1. Dy2LiCsS4 [Cmcm]: HSE (remark: 4f levels left out) computed bandgap 2.83 eV
2. In3AsSe3 [Cm]: HSEsol mean atomic volume 29.0 Å³ per atom
3. monazite CrLaO4, at 600 K: r2SCAN+U CV per unit volume 2.78 MJ/(m³ K)
4. galena (PbS) [Fm-3m]: r2SCAN+rVV10 energy above the convex hull 0.0 meV atom⁻¹, cohesion energy 3.76 eV per atom, D_calc 7.58 g/cm^3, formation enthalpy with spin-orbit coupling -0.551 eV per atom [measured: cohesive energy 574.2 kJ/mol (standard enthalpy of atomisation at 298 K), density 7.5 g/cm³ (cubic), formation enthalpy -100.4 kJ/mol (298 K)]
5. Gd3(BO3)S3 [P-1]: r²SCAN magnetization M 0.00 μB per atom
6. Sn2LiAs2 [R-3m]: revPBE+D3 longitudinal sound velocity 3.80 km s⁻¹, transverse sound velocity vt 2.21 km s⁻¹, Debye temperature 260 K
7. Ag48PbS23 [Amm2]: r2SCANh formation energy from the elements -0.13 eV per atom
8. Ag2KCsTe2 [P-3m1]: r2SCAN+rVV10 mean atomic volume 33.6 Å³ per atom
9. InBiCaCl6 [P-31c]: r2SCAN+rVV10 shifted to the HSE06 gap direct absorption edge (α = 1 μm⁻¹) 3.76 eV, computed absorption onset energy minus bandgap 0.06 eV, direct absorption edge (α = 10 μm⁻¹) 3.90 eV, direct-transition absorption coefficient α(589 nm) 0.00 per μm, theoretical maximum power conversion efficiency of a 0.5 μm thick solar cell from direct absorption 0.4 %
10. BaP10 [Cmc2_1], selenium incorporated on the phosphorus sublattice (SeP), site 4a at 0 0.19 0.58: r2SCAN with HSE06 band edges emission linewidth at 300 K for hole capture by the 0 charge state 0.44 eV
11. Tl2CuAgS4 [I-42m]: r²SCAN bulk modulus B 59 GPa
12. Sr2NiPt3Ge4 [P-4m2]: r²SCAN D_calc 9.59 g/cm^3